Task: estimate the r2SCAN+rVV10 result for Ac2Ni2I (space group P-6m2).
Answer: orbital-resolved DOS at EF for Ac 6d (eV⁻¹ per Ac atom) 0.69, orbital-resolved DOS at EF for Ac 5f (eV⁻¹ per Ac atom) 0.087, orbital-resolved DOS at EF for Ni 3d (eV⁻¹ per Ni atom) 0.87 and orbital-resolved DOS at EF for I 5p (eV⁻¹ per I atom) 0.063

Q: What does r²SCAN give for Sc2Ir4GaAl (space group P4/mmm)?
A: The orbital-resolved DOS at EF for Sc 3d (eV⁻¹ per Sc atom) is 0.045, the orbital-resolved DOS at EF for Ir 5d (eV⁻¹ per Ir atom) is 0.10, the orbital-resolved DOS at EF for Ga 4s (eV⁻¹ per Ga atom) is 0.00, the orbital-resolved DOS at EF for Ga 4p (eV⁻¹ per Ga atom) is 0.025 and the orbital-resolved DOS at EF for Al 3p (eV⁻¹ per Al atom) is 0.023.

Q: What does r²SCAN give for orthorhombic PuPO (space group Cmcm, no. 63)?
A: The orbital-resolved DOS at EF for Pu 6d (eV⁻¹ per Pu atom) is 0.086, the orbital-resolved DOS at EF for Pu 5f (eV⁻¹ per Pu atom) is 1.77, the orbital-resolved DOS at EF for P 3p (eV⁻¹ per P atom) is 0.22 and the orbital-resolved DOS at EF for O 2p (eV⁻¹ per O atom) is 0.041.

Q: What does r²SCAN give for orthorhombic La2Pd5Cu5 (space group Pmmm, no. 47)?
A: The orbital-resolved DOS at EF for La 5d (eV⁻¹ per La atom) is 0.48, the orbital-resolved DOS at EF for La 4f (eV⁻¹ per La atom) is 0.046, the orbital-resolved DOS at EF for Pd 4d (eV⁻¹ per Pd atom) is 0.11 and the orbital-resolved DOS at EF for Cu 3d (eV⁻¹ per Cu atom) is 0.082.

Q: What does r²SCAN give for tetragonal WCrIr6 (space group P4/mmm, no. 123)?
A: The orbital-resolved DOS at EF for W 5d (eV⁻¹ per W atom) is 0.35, the orbital-resolved DOS at EF for Cr 3d (eV⁻¹ per Cr atom) is 0.93 and the orbital-resolved DOS at EF for Ir 5d (eV⁻¹ per Ir atom) is 0.46.

Task: estimate the r²SCAN result for rhombohedral Sc8GeTe4Se3 (space group R-3m, no. 166).
Answer: orbital-resolved DOS at EF for Sc 3d (eV⁻¹ per Sc atom) 0.92, orbital-resolved DOS at EF for Ge 4s (eV⁻¹ per Ge atom) 0.006, orbital-resolved DOS at EF for Ge 4p (eV⁻¹ per Ge atom) 0.063, orbital-resolved DOS at EF for Te 5s (eV⁻¹ per Te atom) 0.004, orbital-resolved DOS at EF for Te 5p (eV⁻¹ per Te atom) 0.074 and orbital-resolved DOS at EF for Se 4p (eV⁻¹ per Se atom) 0.037

Task: estimate the r²SCAN result for Zr9Nb4O3 (space group P63/mmc).
Answer: orbital-resolved DOS at EF for Zr 4d (eV⁻¹ per Zr atom) 0.57, orbital-resolved DOS at EF for Nb 4d (eV⁻¹ per Nb atom) 0.68 and orbital-resolved DOS at EF for O 2p (eV⁻¹ per O atom) 0.036

Task: estimate the r²SCAN result for YbNiSi2 (space group Cmcm).
Answer: orbital-resolved DOS at EF for Yb 5d (eV⁻¹ per Yb atom) 0.36, orbital-resolved DOS at EF for Yb 4f (eV⁻¹ per Yb atom) 1.06, orbital-resolved DOS at EF for Ni 3d (eV⁻¹ per Ni atom) 0.32 and orbital-resolved DOS at EF for Si 3p (eV⁻¹ per Si atom) 0.23

Task: estimate the r2SCAN+rVV10 result for Nb3MoSeS7 (space group R3m).
Answer: orbital-resolved DOS at EF for Nb 4d (eV⁻¹ per Nb atom) 1.30, orbital-resolved DOS at EF for Mo 4d (eV⁻¹ per Mo atom) 0.14, orbital-resolved DOS at EF for Se 4p (eV⁻¹ per Se atom) 0.015 and orbital-resolved DOS at EF for S 3p (eV⁻¹ per S atom) 0.15

Task: estimate the r²SCAN result for La3Ni3Bi (space group P63/m).
Answer: orbital-resolved DOS at EF for La 5d (eV⁻¹ per La atom) 0.56, orbital-resolved DOS at EF for La 4f (eV⁻¹ per La atom) 0.053, orbital-resolved DOS at EF for Ni 3d (eV⁻¹ per Ni atom) 0.19, orbital-resolved DOS at EF for Bi 6s (eV⁻¹ per Bi atom) 0.016 and orbital-resolved DOS at EF for Bi 6p (eV⁻¹ per Bi atom) 0.24

Q: What does r2SCAN+rVV10 give for monoclinic Tl2CeU2S6 (space group C2/m, no. 12)?
A: The orbital-resolved DOS at EF for Tl 6s (eV⁻¹ per Tl atom) is 0.002, the orbital-resolved DOS at EF for Tl 6p (eV⁻¹ per Tl atom) is 0.023, the orbital-resolved DOS at EF for Ce 5d (eV⁻¹ per Ce atom) is 0.15, the orbital-resolved DOS at EF for Ce 4f (eV⁻¹ per Ce atom) is 0.23, the orbital-resolved DOS at EF for U 6d (eV⁻¹ per U atom) is 0.066 and the orbital-resolved DOS at EF for U 5f (eV⁻¹ per U atom) is 1.14.

Q: What does r²SCAN give for monoclinic Cr4Mn2Zn3C3 (space group C2/c, no. 15)?
A: The orbital-resolved DOS at EF for Cr 3d (eV⁻¹ per Cr atom) is 0.87, the orbital-resolved DOS at EF for Mn 3d (eV⁻¹ per Mn atom) is 0.33, the orbital-resolved DOS at EF for Zn 3d (eV⁻¹ per Zn atom) is 0.012 and the orbital-resolved DOS at EF for C 2p (eV⁻¹ per C atom) is 0.13.

Q: What does r²SCAN give for Mg3Au2In (space group P4/mmm)?
A: The orbital-resolved DOS at EF for Au 5d (eV⁻¹ per Au atom) is 0.045, the orbital-resolved DOS at EF for In 5s (eV⁻¹ per In atom) is 0.13 and the orbital-resolved DOS at EF for In 5p (eV⁻¹ per In atom) is 0.48.

Task: estimate the r2SCAN+rVV10 result for monoclinic K3Pu2HfSe6 (space group C2/m, no. 12).
Answer: orbital-resolved DOS at EF for Pu 6d (eV⁻¹ per Pu atom) 0.25, orbital-resolved DOS at EF for Pu 5f (eV⁻¹ per Pu atom) 2.63, orbital-resolved DOS at EF for Hf 5d (eV⁻¹ per Hf atom) 0.75 and orbital-resolved DOS at EF for Se 4p (eV⁻¹ per Se atom) 0.038

Q: What does r²SCAN give for trigonal SrCaMg2Sn2 (space group P-3m1, no. 164)?
A: The orbital-resolved DOS at EF for Sr 4d (eV⁻¹ per Sr atom) is 0.22, the orbital-resolved DOS at EF for Ca 3d (eV⁻¹ per Ca atom) is 0.12, the orbital-resolved DOS at EF for Sn 5s (eV⁻¹ per Sn atom) is 0.007 and the orbital-resolved DOS at EF for Sn 5p (eV⁻¹ per Sn atom) is 0.11.

Task: estimate the r²SCAN result for orthorhombic SrYMg6 (space group Amm2, no. 38).
Answer: orbital-resolved DOS at EF for Sr 4d (eV⁻¹ per Sr atom) 1.54 and orbital-resolved DOS at EF for Y 4d (eV⁻¹ per Y atom) 1.88

Task: estimate the r²SCAN result for cubic HfNbMnFe (space group F-43m, no. 216).
Answer: orbital-resolved DOS at EF for Hf 5d (eV⁻¹ per Hf atom) 0.14, orbital-resolved DOS at EF for Nb 4d (eV⁻¹ per Nb atom) 0.25, orbital-resolved DOS at EF for Mn 3d (eV⁻¹ per Mn atom) 0.34 and orbital-resolved DOS at EF for Fe 3d (eV⁻¹ per Fe atom) 0.46

Task: estimate the r²SCAN result for tetragonal NpNiAsN (space group P4/nmm, no. 129).
Answer: orbital-resolved DOS at EF for Np 6d (eV⁻¹ per Np atom) 0.17, orbital-resolved DOS at EF for Np 5f (eV⁻¹ per Np atom) 1.30, orbital-resolved DOS at EF for Ni 3d (eV⁻¹ per Ni atom) 0.66, orbital-resolved DOS at EF for As 4s (eV⁻¹ per As atom) 0.031, orbital-resolved DOS at EF for As 4p (eV⁻¹ per As atom) 0.41 and orbital-resolved DOS at EF for N 2p (eV⁻¹ per N atom) 0.072

Task: estimate the r²SCAN result for CaPd2Al2 (space group I4/mmm).
Answer: orbital-resolved DOS at EF for Ca 3d (eV⁻¹ per Ca atom) 0.41, orbital-resolved DOS at EF for Pd 4d (eV⁻¹ per Pd atom) 0.24 and orbital-resolved DOS at EF for Al 3p (eV⁻¹ per Al atom) 0.57

Q: What does r²SCAN give for monoclinic ZrNbNiSi2 (space group C2/m, no. 12)?
A: The orbital-resolved DOS at EF for Zr 4d (eV⁻¹ per Zr atom) is 0.66, the orbital-resolved DOS at EF for Nb 4d (eV⁻¹ per Nb atom) is 0.86, the orbital-resolved DOS at EF for Ni 3d (eV⁻¹ per Ni atom) is 0.51 and the orbital-resolved DOS at EF for Si 3p (eV⁻¹ per Si atom) is 0.12.

Task: estimate the r²SCAN result for tetragonal ScNiAl5 (space group P4/mmm, no. 123).
Answer: orbital-resolved DOS at EF for Sc 3d (eV⁻¹ per Sc atom) 0.50, orbital-resolved DOS at EF for Ni 3d (eV⁻¹ per Ni atom) 0.27 and orbital-resolved DOS at EF for Al 3p (eV⁻¹ per Al atom) 0.19

Task: estimate the r2SCAN+rVV10 result for monoclinic LiIn2PaTe4 (space group P2/m, no. 10).
Answer: orbital-resolved DOS at EF for In 5s (eV⁻¹ per In atom) 0.015, orbital-resolved DOS at EF for In 5p (eV⁻¹ per In atom) 0.019, orbital-resolved DOS at EF for Pa 6d (eV⁻¹ per Pa atom) 0.068, orbital-resolved DOS at EF for Pa 5f (eV⁻¹ per Pa atom) 0.99, orbital-resolved DOS at EF for Te 5s (eV⁻¹ per Te atom) 0.001 and orbital-resolved DOS at EF for Te 5p (eV⁻¹ per Te atom) 0.010

Q: What does r²SCAN give for orthorhombic Ca2GaSi (space group Amm2, no. 38)?
A: The orbital-resolved DOS at EF for Ca 3d (eV⁻¹ per Ca atom) is 0.24, the orbital-resolved DOS at EF for Ga 4s (eV⁻¹ per Ga atom) is 0.012, the orbital-resolved DOS at EF for Ga 4p (eV⁻¹ per Ga atom) is 0.38 and the orbital-resolved DOS at EF for Si 3p (eV⁻¹ per Si atom) is 0.19.

Q: What does r²SCAN give for orthorhombic TiMo (space group Cmmm, no. 65)?
A: The orbital-resolved DOS at EF for Ti 3d (eV⁻¹ per Ti atom) is 1.22 and the orbital-resolved DOS at EF for Mo 4d (eV⁻¹ per Mo atom) is 0.64.

Task: estimate the r²SCAN result for Nb2IrB2 (space group Immm).
Answer: orbital-resolved DOS at EF for Nb 4d (eV⁻¹ per Nb atom) 0.72, orbital-resolved DOS at EF for Ir 5d (eV⁻¹ per Ir atom) 0.70 and orbital-resolved DOS at EF for B 2p (eV⁻¹ per B atom) 0.11

Q: What does r²SCAN give for CaCo2As2 (space group I4/mmm)?
A: The orbital-resolved DOS at EF for Ca 3d (eV⁻¹ per Ca atom) is 0.24, the orbital-resolved DOS at EF for Co 3d (eV⁻¹ per Co atom) is 0.62, the orbital-resolved DOS at EF for As 4s (eV⁻¹ per As atom) is 0.028 and the orbital-resolved DOS at EF for As 4p (eV⁻¹ per As atom) is 0.22.

Q: What does r²SCAN give for cubic MgPd2Cu (space group Fm-3m, no. 225)?
A: The orbital-resolved DOS at EF for Pd 4d (eV⁻¹ per Pd atom) is 0.073 and the orbital-resolved DOS at EF for Cu 3d (eV⁻¹ per Cu atom) is 0.090.

Task: estimate the r²SCAN result for tetragonal ScFe2B2C (space group I4/mmm, no. 139).
Answer: orbital-resolved DOS at EF for Sc 3d (eV⁻¹ per Sc atom) 0.24, orbital-resolved DOS at EF for Fe 3d (eV⁻¹ per Fe atom) 0.50, orbital-resolved DOS at EF for B 2p (eV⁻¹ per B atom) 0.13 and orbital-resolved DOS at EF for C 2p (eV⁻¹ per C atom) 0.097

Task: estimate the r²SCAN result for rhombohedral Sc4Co2CuZn (space group R-3m, no. 166).
Answer: orbital-resolved DOS at EF for Sc 3d (eV⁻¹ per Sc atom) 0.69, orbital-resolved DOS at EF for Co 3d (eV⁻¹ per Co atom) 0.31, orbital-resolved DOS at EF for Cu 3d (eV⁻¹ per Cu atom) 0.19 and orbital-resolved DOS at EF for Zn 3d (eV⁻¹ per Zn atom) 0.016

Q: What does r²SCAN give for monoclinic Y2CuIn3 (space group Cm, no. 8)?
A: The orbital-resolved DOS at EF for Y 4d (eV⁻¹ per Y atom) is 0.85, the orbital-resolved DOS at EF for Cu 3d (eV⁻¹ per Cu atom) is 0.097, the orbital-resolved DOS at EF for In 5s (eV⁻¹ per In atom) is 0.023 and the orbital-resolved DOS at EF for In 5p (eV⁻¹ per In atom) is 0.27.

Q: What does r2SCAN+rVV10 give for SbSe (space group C2/m)?
A: The orbital-resolved DOS at EF for Sb 5s (eV⁻¹ per Sb atom) is 0.011, the orbital-resolved DOS at EF for Sb 5p (eV⁻¹ per Sb atom) is 0.070 and the orbital-resolved DOS at EF for Se 4p (eV⁻¹ per Se atom) is 0.057.

Task: estimate the r²SCAN result for cubic Ho4Ir7Ge6 (space group Im-3m, no. 229).
Answer: orbital-resolved DOS at EF for Ho 5d (eV⁻¹ per Ho atom) 0.34, orbital-resolved DOS at EF for Ir 5d (eV⁻¹ per Ir atom) 0.35, orbital-resolved DOS at EF for Ge 4s (eV⁻¹ per Ge atom) 0.008 and orbital-resolved DOS at EF for Ge 4p (eV⁻¹ per Ge atom) 0.12